Computed values

GGA-PBEsol run on ZrIrCu (Cmcm) finished: lowest Γ-point phonon frequency excluding acoustic modes (imaginary reported as negative) = 93.37 1/cm
r²SCAN+rVV10 run on GeTaF7 (P21) (remark: without LO-TO splitting) finished: highest phonon wavenumber at q = 0 (without LO–TO splitting) = 695 1/cm